Calculations on inverse spinel NiMn₂O₄ in Imma (T/K = 600) with r²SCAN+U yield an ω at 50% κph accumulation of 81 cm-1 and an ω at 90% κph accumulation of 259 cm-1.
With DFT-r2SCAN, we obtain for Al₂Si₂O₇ in C2/c a high-frequency dielectric constant ε∞ of 2.71, a frequency of the lowest Γ-point optical mode of 130 cm-1, a highest zone-centre phonon wavenumber with the longitudinal-optical (LO) correction of 1182 cm-1 and a mean polar phonon frequency of 430 cm-1.
With HSE06+BSE, we obtain for CSe₂ in P4₂/mnm a binding energy of the lowest zero-momentum exciton of 2.218 eV and an excitation energy of the lowest-lying bright excitonic state of 2.585 eV.
Calculations on ordered Mg₀.₅Cd₀.₅S in R3̄m (T/K = 300) with DFT-r2SCAN yield a lattice thermal conductivity along the a axis within a single 100 nm grain of 2.5 W/(m K), a lattice thermal conductivity κL of an individual 100 nm crystallite along the b axis of 2.5 W/(m K) and a lattice contribution to the thermal conductivity along c within one grain of size 100 nm of 1.8 W/(m K).
Calculations on Mn₃Se₄ in P6₃/m with PET-OMat-S (machine-learned potential) yield an arithmetic mean of the Voigt and Reuss shear moduli of 12.83 GPa, an isotropic Young's modulus in the Voigt–Reuss–Hill (VRH) scheme of 31.28 GPa, an elastic constant C11 of 29.86 GPa, an elastic constant C12 of 4.40 GPa, an elastic constant C13 of 13.46 GPa and an elastic constant C33 of 60.31 GPa.
Calculations on C₁₂H₁₉N₃O₅ in C2 with r²SCAN+rVV10 yield a NN H–O separation of 0.98 angstrom, a NN H–N separation of 1.01 angstrom, a NN C–H separation of 1.08 angstrom, a NN C–O separation of 1.24 angstrom, a NN C–N separation of 1.33 angstrom and a nearest-neighbour spacing d(C–C) of 1.36 angstrom.
Calculations on a Sr₄RhO₆(022̄1) slab in R3̄c (top layer O, then Sr₂O (out of Sr₂O₂) and O and, on the other side, top layer O (out of Sr₂O₂), then O and Sr₂Rh) with DFT-r2SCAN yield a γ_avg of 1.19 J/m² and a mean tensile surface stress averaged over in-plane directions of 0.5 N/m.
With r²SCAN+rVV10, we obtain for C₄H₈N₃O₃P in P2₁ an E_hull of 176 meV per atom, an atomisation energy per atom of 4.58 eV per atom and a density of 1.69 g/cm³.
Calculations on YbWN3 in C2/c with DFT-HSE06 yield a calculated minimum vertical gap between the valence and conduction bands of 2.90 eV.
With r²SCAN+U, we obtain for SrMnF₄ in Cmcm an antiferromagnetic transition temperature of 35 K, a T_ord (mean field) of 89 K, a Weiss temperature of -92 K, a bandwidth of spin-wave excitations of 9.2 meV and a fastest spin-wave speed of 3.6 km s⁻¹.
With DFT-r2SCAN, we obtain for SrCo₂Al₉ in P6/mmm a shear modulus of 68 GPa and a modulus of elasticity of 163 GPa.
Calculations on Mn₂VO₅ in C2/c with r²SCAN+U yield a largest atom-resolved magnetic moment of 4.11 Bohr magnetons, a μ_0M_s of 0.00 T and an energy by which FM order is favored over the best competing order of -12 meV per magnetic atom.
Calculations on Ca2Co2RhIr2B4 in Fmmm with DFT-r2SCAN (remark: metallic, and in good metals electrons carry most of the heat) yield a bulk-to-shear modulus ratio of 2.16, a longitudinal sound velocity of 5.91 km s⁻¹, a vt of 3.16 km s⁻¹, a vm of 3.53 km s⁻¹, a ΘD of 447 K and a minimum lattice thermal conductivity of 1.2 W/(m K).
With r²SCAN+rVV10, we obtain for P4/nmm WO₃(001)/I4̄2d ZnGeP₂(100) an ideal work of separation (W_sep) of 0.71 J/m², a smallest cross-interface atomic separation of 1.54 angstrom and an interfacial dipole energy of 1.85 eV.
Calculations on Mg₂NiIrO₆ in R3 with DFT-r2SCAN yield a mean atomic volume of 10.1 Å^3/atom.
With DFT-r2SCAN, we obtain for a Sc₄AsS₂(001) slab in Cmcm (top layer ScAs, then Sc) a WF of 2.97 eV.
With DFT-r2SCAN, we obtain for Ca₂Ru₂Si₂B in C2/m a bulk modulus B of 91 GPa.
With r²SCAN+rVV10, we obtain for KZnGaCl₄ in P2₁/m a conduction-band effective mass at 5° from [101̄] of 0.54 m0, an effective electron mass in the b direction of 0.84 m0 and a conduction-band effective mass at 10° from [101] of 1.2 m0.
With DFT-r2SCAN, we obtain for the 237Np Mössbauer spectrum of K₂GaNpCl₆ in R3 a Np IS vs. NpAl₂ of 29 mm/s.
With DFT-r2SCAN, we obtain for PtAg₂ in Cmcm a calculated electronic band gap of 0.00 eV.
Calculations on CaLaON in R3m with DFT-r2SCAN yield an average net Bader charge per Ca atom of 1.51 e, an average net Bader charge per La atom of 1.84 e, an average net Bader charge per O atom of -1.49 e and an average net Bader charge per N atom of -1.86 e.
With DFT-r2SCAN, we obtain for a BaSi contact on 6H-SiC(0001) an interface energy of 1.84 J/m².
Calculations on RaNiCm₂O₅ in Immm with r²SCAN+U yield a magnitude of the Ni spin magnetic moment with spin-orbit coupling of 1.62 Bohr magnetons and an abs(ms) on Cm (SOC) of 6.18 Bohr magnetons.
With DFT-r2SCAN, we obtain for CaAuBi in P6₃mc (+3% equibiaxial strain in (0001)) a reflectance at 589 nm of 51.39 %, a n(589 nm) of 4.373, an imaginary refractive index (589 nm) of 2.667, a n(193 nm) of 1.159 and an imaginary refractive index (193 nm) of 2.044.
With r²SCAN+rVV10 with HSE06 band edges, we obtain for a Li dopant on a Cd site in Cd₄BeSe₅ in I4̄ (Δμ at the growth limit of lowest defect ΔHf) a defect formation energy of the +1 charge state for EF at the valence band edge of 1.14 eV, a defect formation energy of the 0 charge state for EF at the valence band edge of 1.10 eV and a defect formation energy of the -1 charge state for EF at the valence band edge of 1.19 eV.
With r²SCAN+U+rVV10, we obtain for CsTlFe₂I₈ in P3̄ an in-plane (ab) electron effective mass of 12 m0 and a me* along c of 21 m0.
With DFT-r2SCAN, we obtain for Fe₃Te₄ in R3̄ a Fe local moment of 2.68 Bohr magnetons.
With DFT-HSE06, we obtain for BaPtZnIn in R3m (-0.75% uniaxial deformation along [0001]) a calculated electronic band gap of 0.00 eV.
Calculations on Ta on the Li site in Li₅TaO₅ in C2/m (4i site at (0.29, 0, 0.15), under the growth conditions most favorable for the defect) with r²SCAN with HSE06 band edges (remark: further charges may be stable) yield a defect formation energy of the -2 charge state for EF at the valence band edge of 14.06 eV.
With DFT-r2SCAN, we obtain for Ba₂Pd₁₇ in R3̄m a ρλ along the worst axis of 18.5 ×10⁻¹⁶ Ω m².
Calculations on Pt₃Cu₅ in C2/m with DFT-r2SCAN yield a density of states at the Fermi level with spin-orbit coupling of 0.53 per eV per atom and an E_coh with spin-orbit coupling of 4.51 eV per atom.
With r²SCAN+rVV10, we obtain for La₆GeAs₃S₂ in C2/m an average Bader volume of La of 23.1 Å3, an average Bader volume of Ge of 35.6 Å3, an average Bader volume of As of 34.8 Å3 and an average Bader volume of S of 30.6 Å3.